| Crystal | Space group | Functional | Result |
|---|---|---|---|
| tetragonal yttrium niobate (YNbO4) | I41/amd | DFT (PBEsol) | cell volume V 344.6 Å³; number of atoms in the cell 24 |
| rhombohedral BaRhZn2 | R-3m | DFT (r2SCAN) | conventional cell volume (hexagonal axes) 281.5 Å³; number of atoms in the cell 12; volume per atom 23.46 Å³ |
| TlGaTe2 | Ama2 | PET-MAD-S 1.6 (machine-learned potential) | unit cell volume (Z = 4) 658.2 Å³ |
| hexagonal YCuSi | P63/mmc | DFT (PBEsol) | unit cell volume 108.1 Å³; number of atoms in the cell 6; volume per atom 18.02 Å³ |
| triclinic Mo3WSe12 | P-1 | DFT (LDA) | conventional cell volume 343.2 Å³; number of formula units Z 1 |
| rhombohedral BeGeAs2 | R3m | DFT (LDA) | cell volume V (hexagonal axes) 232.2 Å³; number of formula units Z 3 |
| tetragonal Rb2TlCl5 | I4mm | AM05 | conventional cell volume (Z = 2) 577.9 Å³ |
| hexagonal SiSn | P63mc | DFT (PBE) | conventional cell volume (4 atoms) 111.7 Å³ |
| LuTi2Ga4 | I4/mmm | DFT (r2SCAN) | volume of the unit cell 242.2 Å³; number of formula units Z 2 |
| monoclinic RuNi3Si8 | C2/m | PET-OMat-S (machine-learned potential) | cell volume V 330.6 Å³; number of formula units Z 2 |
| Ni2GaSbO6 | R3 | r²SCAN+U | unit cell volume (hexagonal axes) 309.0 Å³; number of atoms in the cell 30 |
| GaScAl2O6 | R3 | PET-MAD-S 1.6 (machine-learned potential) | cell volume V (hexagonal axes, 30 atoms) 283.9 Å³ |